{"formula": "BaAgAu10", "sg": "Pmmm", "xc": "r²SCAN", "mean interband ε2 from 800 to 2500 nm": 32}
{"formula": "SrIrSb2", "sg": "No. 71", "xc": "r2SCAN+rVV10", "mean interband ε2 from 800 to 2500 nm": 18}
{"formula": "FeCoB2", "sg": "No. 31", "xc": "r²SCAN", "mean interband ε2 from 800 to 2500 nm": 36}
{"formula": "Rh5Zn2GaB2", "sg": "No. 127", "xc": "r²SCAN", "mean interband ε2 from 800 to 2500 nm": 30}
{"formula": "YRuIr2B", "sg": "P4/mmm", "xc": "r²SCAN", "mean interband ε2 from 800 to 2500 nm": 21}
{"formula": "Dy2Rh3Si5", "sg": "No. 15", "xc": "r²SCAN", "mean interband ε2 from 800 to 2500 nm": 31}
{"formula": "DyAgSb2", "sg": "No. 129", "xc": "r²SCAN", "mean interband ε2 from 800 to 2500 nm": 17}
{"formula": "Hf6CO", "sg": "No. 163", "xc": "r²SCAN", "mean interband ε2 from 800 to 2500 nm": 36}
{"formula": "HfRhGe", "sg": "Pnma", "xc": "r²SCAN", "mean interband ε2 from 800 to 2500 nm": 22}
{"formula": "LuNiAl4", "sg": "Cmcm", "xc": "r²SCAN", "mean interband ε2 from 800 to 2500 nm": 38}
{"formula": "TiRhPtSn", "sg": "I-4m2", "xc": "r²SCAN", "mean interband ε2 from 800 to 2500 nm": 31}
{"formula": "Ba5Ag4In", "sg": "P4/mmm", "xc": "r²SCAN", "mean interband ε2 from 800 to 2500 nm": 16}
{"formula": "Hf4AlN2", "sg": "Cmcm", "xc": "r²SCAN", "mean interband ε2 from 800 to 2500 nm": 28}
{"formula": "ScRh2Zn", "sg": "No. 123", "xc": "r²SCAN", "mean interband ε2 from 800 to 2500 nm": 23}
{"formula": "Ba2RhIr", "sg": "Amm2", "xc": "r²SCAN", "mean interband ε2 from 800 to 2500 nm": 13}
{"formula": "Co6Ge2C", "sg": "P4/mmm", "xc": "r²SCAN", "mean interband ε2 from 800 to 2500 nm": 32}